According to PBEsol, MgGaAlSi10O24 [#1] has a mean atomic volume of 20.7 A^3/atom.